Calculated properties

hexagonal La₂O₃
functional: r²SCAN
density ρ: 6.59 g/cm³
formation energy with respect to competing phases: -448 meV atom⁻¹
cohesive energy per atom: 6.96 eV per atom
experiment: density 6.51 g/cm³ (hexagonal, X-ray), cohesive energy 6.98 eV per atom (atomization enthalpy at 298 K, from measured heats, thermochemical cycle)